Computed values

## Au3Ni (P63/mmc)
r²SCAN+rVV10 results
unit cell volume (Z = 2): 124.5 Å³

## CuTi₄Te₈ (P3m1)
r²SCAN results
cell volume V (Z = 1): 352.0 Å³
volume per atom: 27.08 Å³

## sulvanite-type Cu₃TaS₄ (P4̄3m)
PET-OMat-S (machine-learned potential) results
unit cell volume (8 atoms): 169.1 Å³

## DyCrO₄ (I4₁/amd)
r²SCAN+U results
unit cell volume (24 atoms): 314.6 Å³
volume per atom: 13.11 Å³

## layered perovskite Sr₂MoO₄ (I4/mmm)
SevenNet-0 (machine-learned potential) results
unit-cell volume: 209.5 Å³
number of formula units Z: 2

## La₈IrRuZn₆ (Cmmm)
PET-OMAD-S (machine-learned potential) results
cell volume: 773.5 Å³
number of atoms in the cell: 32

## Tl4InGa3Se8 (P-42m)
r²SCAN results
cell volume: 436.2 Å³
number of atoms in the cell: 16
volume per atom: 27.26 Å³

## stannite Ag₂ZnSnS₄
LDA results
cell volume V (16 atoms): 345.9 Å³

## Ba₂SiS₄ (P2₁/m)
r²SCAN results
volume of the conventional unit cell: 382.7 Å³
number of formula units Z: 2
volume per atom: 27.34 Å³

## NaMn3O6 (P1)
r²SCAN results
volume of the unit cell: 224.6 Å³
number of formula units Z: 2
volume per atom: 11.23 Å³

## BaSrGeSi₃ (Pnma)
r²SCAN results
volume of the unit cell: 666.0 Å³
number of formula units Z: 4

## TiV₄W (F4̄3m)
optB88-vdW results
unit cell volume (24 atoms): 344.4 Å³

## PbVWO6 (C2)
r²SCAN+U results
conventional cell volume: 245.7 Å³
number of atoms in the cell: 18

## Sr3Ti2O7 (Pmm2)
r²SCAN+U results
unit cell volume: 506.9 Å³
number of formula units Z: 3

## Zr₃Be₄Si₂ (P6̄2m)
r²SCAN results
unit-cell volume: 128.2 Å³
number of atoms in the cell: 9

## Ru₃Ga₂B₂ (Cmmm)
GGA-PBEsol results
volume of the unit cell (Z = 2): 157.0 Å³
volume per atom: 11.21 Å³

## In₃PAs₂ (I4̄m2)
PET-MAD-S 1.6+D3(BJ) (machine-learned potential) results
cell volume (Z = 2): 325.1 Å³
volume per atom: 27.09 Å³

## Mg2SSe (P-4m2)
CHGNet 0.3.0 (machine-learned potential) results
unit cell volume: 100.5 Å³
number of formula units Z: 1

## RhAl₄ (R3̄m)
MACE-MPA-0 (machine-learned potential) results
unit cell volume (hexagonal axes): 232.1 Å³
number of formula units Z: 3

## Pb3Sn2SeTe4 (Imm2)
r²SCAN results
unit-cell volume (20 atoms): 660.5 Å³

## CuBeSb (F4̄3m)
r²SCAN results
unit-cell volume (12 atoms): 191.5 Å³

## Ta₂VPt (P4/mmm)
rev-vdW-DF2 results
cell volume V (Z = 1): 64.35 Å³

## V₅Ge₃ (I4/mcm)
r²SCAN results
unit cell volume: 443.2 Å³
number of formula units Z: 4

## Fr₂B₁₂H₁₂ (Fm3̄)
r²SCAN results
unit-cell volume (104 atoms): 1506 Å³

## GeSi₄ (Imma)
GFN1-xTB (tight binding) results
unit cell volume: 448.6 Å³
number of formula units Z: 4

## rock-salt VN (Fm-3m)
MACE-MPA-0 (machine-learned potential) results
unit-cell volume (Z = 4): 67.40 Å³

## WSnS4 (P-6m2)
rev-vdW-DF2 results
unit cell volume: 120.3 Å³
number of formula units Z: 1

## Li₃ZnH₅ (I4/mcm)
GGA-PBE results
unit cell volume (Z = 4): 328.3 Å³
volume per atom: 9.120 Å³

## PbPo (F4̄3m)
GGA-PBEsol results
unit cell volume (8 atoms): 395.3 Å³

## Ni₅AlP (P4/mmm)
LDA results
unit cell volume (7 atoms): 75.53 Å³

## matlockite-type SrFBr
GGA-PBEsol results
unit-cell volume: 127.2 Å³
number of atoms in the cell: 6
volume per atom: 21.20 Å³

## YNbO₄ (Pmn2₁)
MACE-MPA-0 (machine-learned potential) results
unit cell volume: 161.6 Å³
number of atoms in the cell: 12
volume per atom: 13.46 Å³